Calculated properties

| Formula | Space group | System | Functional | Remark | Emission width at 300 K (electron capture at charge -1) [eV] |
|---|---|---|---|---|---|
| Cd4BeSe5 | I-4 | Cd vacancy | r2SCAN+rVV10 with HSE06 band edges | further charges may be stable | 0.40 |